Computed values

tetragonal Na2Ti2Sb2O (No. 139) was studied in MS2, where its Ti spin magnetic moment m_s equals 0.52 μB.